Simulation summary

F3 Y1 (P6_3/m, hexagonal), F self-interstitial
functional: r2SCAN with HSE06 band edges
transition level ε(0/+1) measured from the VBM: 1.34 eV
transition level ε(0/+1) measured down from the CBM: 9.09 eV
transition level ε(-1/0) measured from the VBM: 4.22 eV
transition level ε(-1/0) measured down from the CBM: 6.21 eV